Formula	Space group	System	Theory	Remark	Result
a-Si₀.₈₃La₀.₁Al₀.₀₇O₀.₅₅₅N₀.₉₀₆	-	-	r2SCAN+rVV10	a learned potential made the glass; this method failed its lab check; its conductivities tend to be low	harmonic (Allen-Feldman) thermal conductivity at 100 K 0.393 W/m·K; harmonic (Allen-Feldman) thermal conductivity at 150 K 0.626 W/m·K; harmonic (Allen-Feldman) thermal conductivity at 200 K 0.804 W/m·K; harmonic (Allen-Feldman) thermal conductivity at 250 K 0.938 W/m·K; harmonic (Allen-Feldman) thermal conductivity at 400 K 1.18 W/m·K; harmonic (Allen-Feldman) thermal conductivity at 500 K 1.26 W/m·K
Ca₃Ti₂O₆	C2/m	-	r2SCAN+U	-	maximum local moment m_max 0.68 Bohr magnetons; volume magnetization μ0M 0.00 T; energy of the lowest non-ferromagnetic order relative to the ferromagnetic state -15 meV per magnetic atom
Ca₂In/GaN(101̄0) metal-semiconductor junction	-	-	r2SCAN meta-GGA	-	interfacial energy σ 0.29 J m⁻²
Zn₃Se₂S	Cc	point defect Seᵢ, in the growth that favours it most	r2SCAN with HSE06 band edges	-	E_form at the VBM (q = -1) 5.92 eV
ZnMoN₂ (0001) surface	P6₃/mmc	-	r2SCAN meta-GGA	-	surface ionization energy 4.2 eV
Sr₂HfPd₃Sb₄	P4̄m2	-	r2SCAN meta-GGA	-	Fermi-level density of states g(EF) in the presence of SOC 0.38 per eV per atom
Ca₃CoO₆	Fm3̄m	-	SCAN	-	atomic volume 12 Å³/atom
Mg₂RhIn₅	Cmcm	-	r2SCAN meta-GGA	-	occupation n_4d per Rh atom 8.7; mean energy of the filled rhodium 4d states measured from the Fermi level -2.38 eV; occupation n_5s per In atom 1.3; mean energy of the filled indium 5s states measured from the Fermi level -5.28 eV; occupation n_5p per In atom 2.1; mean energy of the filled indium 5p states measured from the Fermi level -3.35 eV